r²SCAN gives ScHfTaO6 (space group No. 102) a mean Bader basin volume (Sc) of 8.4 Å³, a mean Bader basin volume (Hf) of 10.0 Å³, a mean Bader basin volume (Ta) of 9.0 Å³ and a mean Bader basin volume (O) of 13.6 Å³.

r²SCAN gives BaPd2InSn (space group No. 129) a mean Bader basin volume (Ba) of 26.5 Å³, a mean Bader basin volume (Pd) of 24.6 Å³, a mean Bader basin volume (In) of 23.4 Å³ and a mean Bader basin volume (Sn) of 24.0 Å³.

r²SCAN gives Hf2NiSi (space group P21/m) a mean Bader basin volume (Hf) of 14.6 Å³, a mean Bader basin volume (Ni) of 18.0 Å³ and a mean Bader basin volume (Si) of 20.1 Å³.

r2SCAN+rVV10 predicts that RbPbAsCl6 (space group P312) has a mean Bader basin volume (Rb) of 28.9 Å³, a mean Bader basin volume (Pb) of 24.7 Å³, a mean Bader basin volume (As) of 14.1 Å³ and a mean Bader basin volume (Cl) of 34.6 Å³.